cesium tetrafluorobromate (space group Immm)
functional: r2SCAN
distance to the next valence band: 0.33 eV

AcIClF (space group R3m)
functional: r2SCAN+rVV10
distance to the next valence band: 0.00 eV

tetragonal perovskite cesium lead iodide dibromide (space group P4/mbm)
functional: r2SCAN+rVV10
distance to the next valence band: 0.85 eV

Cs2Sr(TeO3)2 (space group R-3m)
functional: r2SCAN
distance to the next valence band: 0.06 eV

K3La2ScS6 (space group C2/m)
functional: r2SCAN+rVV10
distance to the next valence band: 0.00 eV

AlSe (space group P63/mmc)
functional: r2SCAN+rVV10
distance to the next valence band: 0.88 eV

Cs4Ca3H10 (space group I4/mmm)
functional: r2SCAN
distance to the next valence band: 0.00 eV

Sr6YGa(BO3)6 (space group R-3)
functional: r2SCAN
distance to the next valence band: 0.00 eV

K2ZnSnSe4 (space group I-42m)
functional: r2SCAN+rVV10
distance to the next valence band: 0.00 eV

Ba2TeSe (space group R-3m)
functional: r2SCAN+rVV10
distance to the next valence band: 0.00 eV

CsCuIF (space group P3m1)
functional: r2SCAN+rVV10
distance to the next valence band: 0.00 eV

Cs4Re6(CN)4S9 (space group P-1)
functional: r2SCAN+rVV10
distance to the next valence band: 0.19 eV

MgCdI4 (space group R-3m)
functional: r2SCAN+rVV10
distance to the next valence band: 0.00 eV

Rb3PbSn2Cl9 (space group P-3m1)
functional: r2SCAN+rVV10
distance to the next valence band: 2.99 eV

Ca3Al2As4 (space group C2/c)
functional: r2SCAN
distance to the next valence band: 0.41 eV

CoHf6Cl15 (space group Im-3m)
functional: r2SCAN
distance to the next valence band: 0.00 eV